Calculations on LaCr2C2 (I4/mmm) with r2SCAN yield an unscreened Drude plasma energy of 3.38 eV, a minimum unscreened ħω_p over polarizations of 2.00 eV, a ħω of the lowest plasmon of 12.41 eV, a LSPR quality factor −ε′/ε″ (λ = 633 nm) of 0.26, an αs (opaque sample) of 46 % and a VLT (10 nm film) of 33 %.
Calculations on LaZrCo10 (Pmmm) with r2SCAN yield a Zr NQCC (absolute value) of 46.6 MHz and a highest NQR transition frequency for Zr of 14.0 MHz.
Calculations on Sr4Ti3VO12 (I4/mmm) with r2SCAN+U yield an in-plane electron effective mass m*ab of 0.95 m₀ and an electron effective mass me* along the c direction of 1.3 m₀.
Calculations on C6H6IKO4S (P21/c) with r2SCAN+rVV10 yield a bulk modulus divided by modulus of rigidity of 1.92, a longitudinal wave velocity of 3.06 km s⁻¹, a transverse acoustic velocity of 1.69 km s⁻¹, a Debye sound velocity vD of 1.89 km s⁻¹, a T_Debye of 241 K and a κ_min of 0.66 W m-1 K-1.
Calculations on Mn3AuN (P-4m2) with PBEsol yield a maximum local spin moment of 2.936 Bohr magnetons.
Calculations on SrGa2P2 (R-3m) with HSE06 + spin-orbit coupling yield an undoped thermopower at 300 K with ∇T along a of -322 μV K⁻¹, an undoped thermopower at 600 K with ∇T along a of -258 μV K⁻¹, an undoped thermopower at 900 K with ∇T along a of -228 μV K⁻¹, an intrinsic Seebeck coefficient along the c axis at 300 K of 891 μV K⁻¹, an intrinsic Seebeck coefficient along the c axis at 600 K of 487 μV K⁻¹ and an intrinsic Seebeck coefficient along the c axis at 900 K of 356 μV K⁻¹.
With r2SCAN, we obtain for B11 TiAu a heat of formation of -0.47 eV per atom.
Calculations on SrPt2Ga2 (P4/nmm) with r2SCAN (remark: elastically unstable) yield a calculated density of 10.4 g cm⁻³.
With HISS, we obtain for Rh2In3 (P-3m1) (-1.6% uniaxial strain along [0001]) a lowest zone-center optical phonon frequency (negative if imaginary) of 108.6 cm⁻¹.
With r2SCAN, we obtain for AlB2-type NbB2 (P6/mmm) a lowest zone-center optical phonon frequency (negative if imaginary) of 427.4 cm⁻¹.
Calculations on Am4O4S3 (Amm2) with r2SCAN yield a total spin moment M_spin with spin–orbit coupling (SOC) of 23.35 μB per formula unit.
Calculations on V2GaC (P63/mmc) (-1% uniaxial strain along [1-100]) with PBEsol+DMFT yield a maximum dynamically screened moment of a d shell in the paramagnetic state of 0.151 Bohr magnetons, a largest unscreened (instantaneous) d-shell local moment of 1.792 Bohr magnetons and a quasiparticle mass enhancement of 1.214.